Computed values

* Sr3AlHO4 (space group I4/mcm): r2SCAN meta-GGA mean phonon frequency (Sr) 139 cm-1, mean phonon frequency (Al) 486 cm-1, mean phonon frequency (O) 378 cm-1, mean phonon frequency (H) 893 cm-1
* tavorite iron fluorosulfate (space group C2/c): r²SCAN+U mean phonon frequency (Fe) 255 cm-1, mean phonon frequency (S) 688 cm-1, mean phonon frequency (O) 517 cm-1, mean phonon frequency (F) 302 cm-1
* BiAlCrO6 (space group P42nm): r2SCAN meta-GGA mean phonon frequency (Bi) 152 cm-1, mean phonon frequency (Al) 373 cm-1, mean phonon frequency (Cr) 324 cm-1, mean phonon frequency (O) 454 cm-1
* PtCr2O8 (space group C2/m): r²SCAN+rVV10 mean phonon frequency (Pt) 190 cm-1, mean phonon frequency (Cr) 437 cm-1, mean phonon frequency (O) 468 cm-1
* BaCrS2 (space group P4/nmm): r2SCAN meta-GGA mean phonon frequency (Ba) 77 cm-1, mean phonon frequency (Cr) 192 cm-1, mean phonon frequency (S) 209 cm-1
* Mn2GaGe (space group I4mm): r2SCAN meta-GGA mean phonon frequency (Mn) 181 cm-1, mean phonon frequency (Ga) 146 cm-1, mean phonon frequency (Ge) 151 cm-1
* BiAsSe (space group Pnma): r²SCAN+rVV10 mean phonon frequency (Bi) 75 cm-1, mean phonon frequency (As) 150 cm-1, mean phonon frequency (Se) 125 cm-1
* LaBiO4 (space group C2/c): r2SCAN meta-GGA mean phonon frequency (La) 137 cm-1, mean phonon frequency (Bi) 146 cm-1, mean phonon frequency (O) 379 cm-1
* Ba3Sr2CaO6 (space group C2/m): r2SCAN meta-GGA mean phonon frequency (Ba) 100 cm-1, mean phonon frequency (Sr) 136 cm-1, mean phonon frequency (Ca) 187 cm-1, mean phonon frequency (O) 266 cm-1
* BaP3 (space group P21/c): r²SCAN+rVV10 mean phonon frequency (Ba) 79 cm-1, mean phonon frequency (P) 267 cm-1
* indium niobate (space group C2/m): r2SCAN meta-GGA mean phonon frequency (In) 178 cm-1, mean phonon frequency (Nb) 265 cm-1, mean phonon frequency (O) 430 cm-1
* Na3Ca2BiO6 (space group Fddd): r2SCAN meta-GGA mean phonon frequency (Na) 194 cm-1, mean phonon frequency (Ca) 241 cm-1, mean phonon frequency (Bi) 154 cm-1, mean phonon frequency (O) 374 cm-1
* LaP5 (space group P21/m): r2SCAN meta-GGA mean phonon frequency (La) 104 cm-1, mean phonon frequency (P) 287 cm-1
* C2H10As2N2O4 (space group C2/c): r²SCAN+rVV10 mean phonon frequency (C) 821 cm-1, mean phonon frequency (H) 1723 cm-1, mean phonon frequency (As) 226 cm-1, mean phonon frequency (O) 404 cm-1, mean phonon frequency (N) 716 cm-1
* SrCoOSe (space group P63mc): r2SCAN meta-GGA mean phonon frequency (Sr) 130 cm-1, mean phonon frequency (Co) 185 cm-1, mean phonon frequency (O) 380 cm-1, mean phonon frequency (Se) 145 cm-1
* YBiS3 (space group P21/m): r²SCAN+rVV10 mean phonon frequency (Y) 141 cm-1, mean phonon frequency (Bi) 81 cm-1, mean phonon frequency (S) 219 cm-1
* BaY2Se4 (space group Pnma): r²SCAN+rVV10 mean phonon frequency (Ba) 88 cm-1, mean phonon frequency (Y) 142 cm-1, mean phonon frequency (Se) 133 cm-1
* scheelite-type lanthanum arsenate: r2SCAN meta-GGA mean phonon frequency (La) 135 cm-1, mean phonon frequency (As) 330 cm-1, mean phonon frequency (O) 444 cm-1
* Ca3BiO3Cl3 (space group Pnma): r2SCAN meta-GGA mean phonon frequency (Ca) 194 cm-1, mean phonon frequency (Bi) 113 cm-1, mean phonon frequency (O) 401 cm-1, mean phonon frequency (Cl) 141 cm-1